DFT results

DFT (r2SCAN) gives a (110)-oriented surface of chalcopyrite AgGaTe2 a surface ionization potential (IP) of 5.4 eV.

r2SCAN+U gives a (011)-oriented surface of Sr3Fe2O5 (Immm) (top layer a half-occupied layer of O, then Fe, O and Sr, from the bulk band edges) a surface ionization potential (IP) of 4.4 eV.